Calculated properties

compound & symmetry & system & theory & result \\
\hline
Ni$_2$W$_2$SiO$_{10}$ & Cc & - & r2SCAN+U & largest atom-resolved magnetic moment 1.71 μ_B; saturation magnetic polarisation J$_s$ 0.00 T; energy of the lowest non-ferromagnetic order relative to the ferromagnetic state -3.4 meV per magnetic atom \\
Ba$_{15}$Sn$_8$MoTe$_{24}$ & P1 & - & DFT (PBEsol) & formation energy from the elements -1.11 eV per atom \\
InCr$_5$Se$_8$ & F$\bar{4}$3m & - & r2SCAN meta-GGA & occupation n_5s per In atom 1.0; centre of gravity of the occupied In 5s states with respect to the Fermi energy -7.08 eV; occupation n_5p per In atom 1.6; occupation n_3d per Cr atom 4.7; centre of gravity of the occupied Cr 3d states with respect to the Fermi energy -2.36 eV; occupation n_4p per Se atom 4.7 \\
KMgSb & P4/nmm & - & HSE06 hybrid DFT & theoretical bandgap energy 1.88 eV \\
CsZn2Sb2 & I4/mmm & spin-orbit: if heavy & the Boltzmann equation for a metal (r2SCAN, scaled by Ziman's formula, with PBEsol's spin-orbit correction) & phonon-limited resistivity at 77 K from the Ziman formula (r2SCAN, including any spin-orbit correction) 8.18 μΩ-cm \\
Sr$_2$Ag$_2$Sn$_3$ & Cmcm & - & r2SCAN meta-GGA & average volume per atom 27.6 Å3/atom \\
C$_{12}$H$_{14}$N$_2$O$_2$S & P2$_1$ & - & r2SCAN+rVV10 & conduction-band density-of-states effective mass 3.1 m_0; effective density of states in the conduction band at 300 K 1.4e+20 cm⁻³; energy separation between the two lowest conduction bands 0.32 eV; hole effective mass 13 m_0; effective hole mass for density of states calculations 14 m_0; N$_v$ at 300 K 1.3e+21 cm⁻³ \\
Ag$_2$SnTe$_3$(100) surface & Cmc2$_1$ & terminated by AgTe over SnTe, from the bulk band edges & HSE06 hybrid DFT & E$_{vac}$ − E$_{VBM}$ 5.13 eV \\
Ti4OS8Cl6 & C2/c & - & r2SCAN+rVV10 & average volume per atom 23.3 Å3/atom \\
CaLaPd$_4$Ge$_2$ & P$\bar{6}$m2 & - & r2SCAN meta-GGA & occupation n_5d per La atom 1.9; centre of gravity of the occupied La 5d states with respect to the Fermi energy -2.65 eV; occupation n_4f per La atom 0.2; centre of gravity of the occupied La 4f states with respect to the Fermi energy -2.15 eV; occupation n_4d per Pd atom 9.3; centre of gravity of the occupied Pd 4d states with respect to the Fermi energy -3.38 eV \\
Ti$_4$O$_5$ & I4/m & - & r2SCAN+U & root-mean-square displacement of Ti along one axis at 298 K 0.061 Å; root-mean-square displacement of O along one axis at 298 K 0.069 Å \\
Y$_2$ScRhAl$_3$Si$_2$ & Amm2 & - & r2SCAN meta-GGA & absorption cross section per unit volume of a small sphere in water from 400 to 700 nm 11 μm²/μm³; absorption cross section per unit volume of a small sphere in water from 700 to 1350 nm 3.9 μm²/μm³ \\